* trigonal Cs2H12N6Sn in #147, point defect Ba_Cs: r2SCAN+rVV10 with HSE06 band edges (1+/1−) transition level above the valence band 3.77 eV, (1+/1−) transition level below the conduction band 0.47 eV
* InAlP2 in I-42d, P on Al's site: r2SCAN with HSE06 band edges (2+/1+) double donor level above the valence band 1.23 eV, (2+/1+) double donor level below the conduction band 1.12 eV, (1+/0) donor level above the valence band 1.39 eV, (1+/0) donor level below the conduction band 0.97 eV, (0/1−) acceptor level above the valence band 2.19 eV, (0/1−) acceptor level below the conduction band 0.17 eV
* monoclinic N3NbSr2 in #15, point defect N_i: HSE06 hybrid DFT (remark: further charges may be stable) (3+/1+) transition level above the valence band 0.40 eV, (3+/1+) transition level below the conduction band 2.96 eV, (1+/0) donor level above the valence band 1.06 eV, (1+/0) donor level below the conduction band 2.30 eV, (0/1−) acceptor level above the valence band 2.27 eV, (0/1−) acceptor level below the conduction band 1.09 eV
* monoclinic HfO2, (In_Hf + N_O) complex: r2SCAN meta-GGA (4+/3+) transition level above the valence band 0.02 eV, (3+/1+) transition level above the valence band 0.76 eV, (1+/2−) transition level above the valence band 1.31 eV
* orthorhombic Cd2SeTe2Zn in #36, point defect v_Cd: r2SCAN+rVV10 with HSE06 band edges (remark: further charges may be stable) (2+/0) transition level above the valence band 0.14 eV, (2+/0) transition level below the conduction band 1.61 eV, (1−/2−) double acceptor level above the valence band 0.74 eV, (1−/2−) double acceptor level below the conduction band 1.01 eV
* tetragonal BGeLiO4 in #82, point defect v_B: r2SCAN with HSE06 band edges (remark: further charges may be stable) (3+/1+) transition level above the valence band 0.31 eV, (3+/1+) transition level below the conduction band 6.47 eV, (1+/0) donor level above the valence band 2.36 eV, (1+/0) donor level below the conduction band 4.42 eV, (0/1−) acceptor level above the valence band 2.75 eV, (0/1−) acceptor level below the conduction band 4.03 eV
* trigonal GeInTe3 in #162, point defect F_Te: HSE06 hybrid DFT (1+/1−) transition level above the valence band 0.77 eV, (1+/1−) transition level below the conduction band 0.29 eV
* orthorhombic Cu2RbS4V in #40, point defect Va_Cu, 4a site at (0, 0, 0.26): r2SCAN with HSE06 band edges (0/1−) acceptor level above the valence band 0.12 eV, (0/1−) acceptor level below the conduction band 2.03 eV